First-principles data

r2SCAN gives Ca2CuGa2 (C2/m) a states at the Fermi level per eV per atom of its element (Ca 3d) of 0.38, a states at the Fermi level per eV per atom of its element (Cu 3d) of 0.10, a states at the Fermi level per eV per atom of its element (Ga 4s) of 0.030 and a states at the Fermi level per eV per atom of its element (Ga 4p) of 0.66.